Calculated properties

With r2SCAN, we obtain for Sr3MgRh3 [Cmcm] a Bader volume averaged over Sr sites of 20.5 Å^3, a Bader volume averaged over Mg sites of 9.8 Å^3 and a Bader volume averaged over Rh sites of 33.7 Å^3.